## m-hafnium(IV) oxide
PBE0 results
formation energy: -3.65 eV/atom
experiment: formation enthalpy = -1144.7 kJ/mol (monoclinic, 298 K)

## nevskite (BiSe) in P-3m1
r2SCAN+rVV10 results
formation energy: -0.36 eV/atom
experiment: formation enthalpy = -46.1 kJ/mol (298.15 K)

## cubic Mn2RuAl in F-43m, no. 216
DFT-r2SCAN results
formation energy: -0.39 eV/atom

## tetragonal YTi2Pd9 in P4/mmm, no. 123
DFT-r2SCAN results
formation energy: -0.74 eV/atom

## orthorhombic RuCuAl6 in Cmmm, no. 65
PET-OMAD-S (machine-learned potential) results
formation energy: -0.21 eV/atom

## triclinic C5H9CuNO5 in P-1, no. 2
r2SCAN+rVV10 results
formation energy: -0.57 eV/atom

## C7H5CdN3S2 in P21/c
r2SCAN+rVV10 results
formation energy: 0.01 eV/atom

## monoclinic Pt5B2 in C2/c, no. 15
GAM results
remark: doubtful: it includes the strain energy of another functional's geometry
formation energy: -0.17 eV/atom